crystal	symmetry	method	remark	result
Al1 B1 N2	Amm2, #38	r²SCAN+rVV10	-	volume of the conventional unit cell (24 atoms) 254.7 Å³; volume per atom 10.61 Å³
MgFeF5	C2/c	r²SCAN+U	-	volume of the conventional unit cell (28 atoms) 343.8 Å³
Cu1 Hg1 Na1 S4 Sn1	I-4, #82	MACE-MPA-0 (machine-learned potential)	-	volume of the conventional unit cell 395.5 Å³; number of atoms in the cell 16
4H-ZnSe	-	r²SCAN	-	volume of the conventional unit cell (Z = 4) 182.0 Å³
MnFe5Co6	Cmmm	SevenNet-0 (machine-learned potential)	doubtful: it relaxed to a cell whose proportions differ from the given one's by over 8%	volume of the conventional unit cell (24 atoms) 262.3 Å³
Mg1 O4 Sr1	C2, #5	r²SCAN	-	volume of the conventional unit cell 146.8 Å³; number of formula units Z 2
fcc Pt	-	r²SCAN+rVV10	-	volume of the conventional unit cell (4 atoms) 60.88 Å³; volume per atom 15.22 Å³
Hf1 Mo5 N6	P-31m, #162	MACE-MPA-0 (machine-learned potential)	-	volume of the conventional unit cell (Z = 1) 124.2 Å³; volume per atom 10.35 Å³
Al1 La2 Rh3	R-3m, #166	HSE	-	volume of the conventional unit cell (hexagonal axes, 18 atoms) 343.1 Å³
Ag2 Cu4 La2 Sr1	Amm2, #38	r²SCAN	-	volume of the conventional unit cell 406.4 Å³; number of formula units Z 2
Ag1 Sr8 Zn1	Cmmm, #65	WC	-	volume of the conventional unit cell (20 atoms) 778.7 Å³; volume per atom 38.93 Å³
Cd1 Mg2 Sb6 Sr3 Zn3	Pnma, #62	r²SCAN	-	volume of the conventional unit cell 1714 Å³; number of formula units Z 4